## Zn4MnTe5 (Cm)
r²SCAN+rVV10 results
ΔE_f: -0.53 eV per atom

## K4Au4Se3S (Pm)
r²SCAN+SOC results
ΔE_f: -0.83 eV per atom

## Rb2BaNpO5 (Immm)
DFT-r2SCAN results
ΔE_f: -2.73 eV per atom

## CoRhAl (F-43m)
DFT-PBEsol results
ΔE_f: -0.04 eV per atom

## selenospinel CuRh2Se4
r²SCAN+rVV10 results
ΔE_f: -0.48 eV per atom

## BeZrIrAl (F-43m)
DFT-HSE06 results
ΔE_f: -0.76 eV per atom

## C15H9BrClF4IO3 (P-1)
r²SCAN+rVV10 results
ΔE_f: -0.40 eV per atom

## Ag3NbCl8 (C222)
r²SCAN+rVV10 results
ΔE_f: -1.07 eV per atom

## CdZrBr6 (P-31c)
r²SCAN+rVV10 results
ΔE_f: -1.38 eV per atom

## FePtCl6 (C2/c)
r²SCAN+U+rVV10 results
ΔE_f: -0.86 eV per atom

## α-ZnP2 (P43212)
DFT-r2SCAN results
ΔE_f: -0.33 eV per atom
experiment: formation enthalpy -101.7 kJ/mol (tetragonal, 298 K)

## Pt2B (Pnnm)
PET-OMAD-S (machine-learned potential) results
ΔE_f: -0.23 eV per atom

## Ba3GaTiN4 (C2)
DFT-r2SCAN results
ΔE_f: -1.04 eV per atom

## CuAu (P6/mmm)
SOGGA results
ΔE_f: 0.16 eV per atom
experiment: CuAu (phase not stated): formation enthalpy -4.46 kcal/mol, or -0.0967 eV/atom (298.15 K)

## Cs2InP (Amm2)
r²SCAN+rVV10 results
ΔE_f: -0.41 eV per atom

## IrPtSi2 (Pmc21)
TM results
ΔE_f: -0.78 eV per atom